Computed values

r2SCAN+rVV10 run on TlEu6Ag3Te14 (space group #193) finished: volume of the unit cell (48 atoms) = 1489 Å³
HISS+SOC run on La4In4SeS (space group #12) finished: volume of the unit cell = 569.9 Å³, number of formula units Z = 2
r²SCAN run on Pd2AuCd (space group #123) finished: volume of the unit cell (Z = 1) = 66.12 Å³, volume per atom = 16.53 Å³
GFN1-xTB (tight binding) run on SiSn (space group #216) finished: volume of the unit cell = 219.8 Å³, number of formula units Z = 4